Computed values

crystal & method & mean electronic relative permittivity & long-wavelength refractive index (mean over directions) & observed \\
\hline
cotunnite-type CaF2 & EV93 & 2.350 & 1.533 & CaF2 (fluorite, Fm-3m): electronic permittivity 2.06 (above 10^12 Hz), refractive index 1.434 (visible light) \\